1. O3SiSr in P-1, no. 2, strontium self-interstitial, at the defect's most favorable μ limit: r2SCAN with HSE06 band edges (remark: further charges may be stable) formation energy with Fermi level in mid gap 1.59 eV
2. BaSbO(BO3) in Pnma, interstitial H, in the growth that favours it most: r2SCAN with HSE06 band edges formation energy with Fermi level in mid gap 0.59 eV
3. Ba3SnP3 in P21/c, As on P's site, site 4e at 0.34 0.03 0.08, in the growth that favours it most: r2SCAN+rVV10 with HSE06 band edges formation energy with Fermi level in mid gap 0.07 eV
4. HfO3Sr in Pnma, no. 62, antisite hafnium on the strontium sublattice, at the defect's most favorable μ limit: r2SCAN with HSE06 band edges formation energy with Fermi level in mid gap -1.27 eV
5. CuS2Y in Pnma, no. 62, hydrogen interstitial, at the defect's most favorable μ limit: r2SCAN with HSE06 band edges formation energy with Fermi level in mid gap 1.64 eV
6. Na2Sb4O7 in C2/c, interstitial H, in the growth that favours it most: r2SCAN with HSE06 band edges (remark: further charges may be stable) formation energy with Fermi level in mid gap 1.05 eV
7. α-O4SZn, zinc vacancy, at the defect's most favorable μ limit: r2SCAN with HSE06 band edges (remark: By its imaginary polar vibration the perfect crystal would distort at 0 K, and these numbers are for the undistorted form) formation energy with Fermi level in mid gap -0.47 eV
8. ordered Ga0.5Al1.5O3 in R-3, no. 148, silicon atom occupying a gallium lattice site, at the defect's most favorable μ limit: r2SCAN with HSE06 band edges formation energy with Fermi level in mid gap 0.66 eV
9. ErBi2O4Cl in P4/mmm, Bi on Er's site, in the growth that favours it most: r2SCAN with HSE06 band edges (remark: further charges may be stable) formation energy with Fermi level in mid gap -0.04 eV
10. AsGeS in Pnna, no. 52, fluorine atom occupying a sulfur lattice site, at the defect's most favorable μ limit: r2SCAN+rVV10 with HSE06 band edges (remark: further charges may be stable) formation energy with Fermi level in mid gap 1.37 eV
11. AgAlTe2 in I-42d, Mg on Al's site, in the growth that favours it most: r2SCAN+rVV10 with HSE06 band edges formation energy with Fermi level in mid gap -0.02 eV
12. BCuSe2 in Pna21, no. 33, bromine atom occupying a selenium lattice site, Wyckoff position 4a at (0.06, 0.6, 0.66), chemical potentials most favourable to the defect: r2SCAN with HSE06 band edges formation energy with Fermi level in mid gap 2.64 eV